Hf₃PbO [Cmcm] (-2% biaxial strain parallel to (010)) was studied in r²SCAN, where its density of states within about 0.2 eV of the Fermi level equals 0.488 states/eV per atom and its mean in-plane stress, positive in tension equals -3.737 GPa.
rock-salt GaP [Fm-3m] was studied in HSE12s, where its density of states within about 0.2 eV of the Fermi level equals 0.435 states/eV per atom and its mean Fermi velocity equals 9.408 10⁵ m/s.
Co₄Al₃Ge [Pmmm] was studied in TASK, where its density of states within about 0.2 eV of the Fermi level equals 0.374 states/eV per atom, its spin polarisation near the Fermi level equals 59.27 % and its largest spin moment on one atom equals 0.519 μB.
HfMo2Si6 [C222] was studied in AM05 (remark: doubtful: the average over energy may be far from the value at the Fermi level itself, and can even change the other way), where its density of states within about 0.2 eV of the Fermi level equals 0.290 states/eV per atom.
V₃S₅Se [P3m1] (constrained to the Mo₃S₅Se lattice) was studied in r2SCAN+D3(BJ)-ATM, where its density of states within about 0.2 eV of the Fermi level equals 0.204 states/eV per atom, its spin polarisation near the Fermi level equals -70.14 % and its largest spin moment on one atom equals 0.983 μB.
Zn₃AgCu₂ [P4/mmm] was studied in DFT-LDA, where its density of states within about 0.2 eV of the Fermi level equals 0.243 states/eV per atom.
Within GGA-PBEsol, Pd₆PbSb [P4/mmm] is found to have a density of states within about 0.2 eV of the Fermi level of 0.463 states/eV per atom.
Within GGA-PBEsol, Ti₃CrB₄ [R-3m] (constrained to the Ti₃CrC₄ lattice) is found to have a density of states within about 0.2 eV of the Fermi level of 0.337 states/eV per atom.
Au4InSb3 [Cmmm] (+0.75% biaxial strain in the (010) plane) was studied in r²SCAN, where its density of states within about 0.2 eV of the Fermi level equals 0.443 states/eV per atom, its energy relative to the unstrained cell equals 1.511 meV/atom and its mean in-plane stress, positive in tension equals 1.353 GPa.
Within r²SCAN, LuFe₂Si₂(100) [I4/mmm] (3.9 Å thick) is found to have a density of states within about 0.2 eV of the Fermi level of 0.514 states/eV per atom, a spin polarisation near the Fermi level of -6.88 % and a largest spin moment on one atom of 2.434 μB.
Within GGA-PBEsol, HgTlAsSe [R3m] is found to have a density of states within about 0.2 eV of the Fermi level of 0.049 states/eV per atom.
ordered Si₂.₅Ge₀.₅C₂ [Cm] was studied in SG4, where its density of states within about 0.2 eV of the Fermi level equals 0.097 states/eV per atom.